Simulation summary

Al2Ir6Zn3Zr (space group Immm, no. 71)
functional: HISS
unit cell volume (Z = 2): 335.0 Å³

AuGaS2 (space group R-3m, no. 166)
functional: PET-OMAD-S (machine-learned potential)
unit cell volume (hexagonal axes, Z = 3): 236.9 Å³

Hg2PbSSe2 (space group P-3m1, no. 164)
functional: PET-OMAD-S (machine-learned potential)
unit cell volume: 141.2 Å³
number of atoms in the cell: 6
volume per atom: 23.53 Å³

HfNi4Hg (space group F-43m)
functional: PET-OMat-S (machine-learned potential)
unit cell volume (24 atoms): 324.4 Å³

O6Ta2W (space group C2/m, no. 12)
functional: GGA-PBEsol
unit cell volume: 200.8 Å³
number of formula units Z: 2

CdSe (space group Fm-3m)
functional: GGA-PBE
unit cell volume (Z = 4): 189.9 Å³
volume per atom: 23.74 Å³

As2Mg4NaP (space group P4/mmm, no. 123)
functional: PET-MAD-S 1.6+D3(BJ) (machine-learned potential)
unit cell volume (Z = 1): 182.5 Å³
volume per atom: 22.81 Å³

ZrRuNiIn (space group F-43m)
functional: r²SCAN
unit cell volume: 259.9 Å³
number of atoms in the cell: 16

Cu2GeS2Se (space group Imm2, no. 44)
functional: PET-MAD-S 1.6 (machine-learned potential)
unit cell volume: 232.5 Å³
number of atoms in the cell: 12

SrAg (space group Pm-3m)
functional: r²SCAN
unit cell volume (Z = 1): 59.20 Å³
volume per atom: 29.60 Å³

ordered K0.5Li0.5CuBr2 (space group I222, no. 23)
functional: vdW-DF-C09
unit cell volume (16 atoms): 406.0 Å³

Ge3N8Si3 (space group R3, no. 146)
functional: PET-OMAD-S (machine-learned potential)
unit cell volume (hexagonal axes): 438.3 Å³
number of formula units Z: 3

CaCu2Si2 (space group I4/mmm)
functional: GGA-PBE
unit cell volume: 165.2 Å³
number of formula units Z: 2

Al3AsP2 (space group P3m1, no. 156)
functional: GGA-PBEsol
unit cell volume: 127.8 Å³
number of formula units Z: 1
volume per atom: 21.31 Å³

diamond (carbon)
functional: GGA-PBEsol
unit cell volume (8 atoms): 45.02 Å³
volume per atom: 5.628 Å³

AlAuS2 (space group C2/c, no. 15)
functional: HSE
unit cell volume (Z = 4): 303.8 Å³

c-zirconium(IV) nitride
functional: SCAN
unit cell volume: 309.7 Å³
number of atoms in the cell: 28
volume per atom: 11.06 Å³

dolomite C2CaMgO6
functional: MACE-MPA-0 (machine-learned potential)
unit cell volume (hexagonal axes): 330.8 Å³
number of atoms in the cell: 30

Ge31Si (space group P3m1, no. 156)
functional: r²SCAN
unit cell volume: 727.4 Å³
number of atoms in the cell: 32

CdInPt2 (space group Pmm2, no. 25)
functional: r²SCAN
unit cell volume: 69.51 Å³
number of atoms in the cell: 4

Ag2SnS2Te (space group Imm2)
functional: PET-OMat-S (machine-learned potential)
unit cell volume: 334.6 Å³
number of formula units Z: 2

Sr2Ta5Fe4Co2Sb5S2 (space group I-4m2)
functional: r²SCAN
unit cell volume (40 atoms): 737.6 Å³

IrO6RhSr (space group P312, no. 149)
functional: r²SCAN
unit cell volume: 124.3 Å³
number of atoms in the cell: 9

GeNiSn2Sr (space group I4mm, no. 107)
functional: r²SCAN
unit cell volume: 225.8 Å³
number of formula units Z: 2

Al2CuTi (space group P4/mmm, no. 123)
functional: r²SCAN
unit cell volume: 57.80 Å³
number of atoms in the cell: 4
volume per atom: 14.45 Å³

Ta3Ti3In2 (space group I4mm)
functional: GGA-PBEsol
unit cell volume: 287.0 Å³
number of atoms in the cell: 16

Al2Se6Sr3 (space group I4/mmm, no. 139)
functional: vdW-DF-cx
unit cell volume (22 atoms): 593.1 Å³

NiSi3Sr2 (space group Pmm2, no. 25)
functional: DFT-LDA
unit cell volume: 126.4 Å³
number of formula units Z: 1

CrN2Nb (space group Fd-3m, no. 227)
functional: PET-OMat-S (machine-learned potential)
unit cell volume (Z = 16): 632.0 Å³

Zr2Fe8Si3Ge (space group Amm2)
functional: r²SCAN
remark: doubtful
unit cell volume: 380.1 Å³
number of formula units Z: 2

Al3CaIr (space group I4mm, no. 107)
functional: r²SCAN+SOC
unit cell volume (10 atoms): 194.9 Å³

GeBr4 (germanium tetrabromide) (space group C2/c, no. 15)
functional: HSE06+D3
unit cell volume: 775.6 Å³
number of atoms in the cell: 20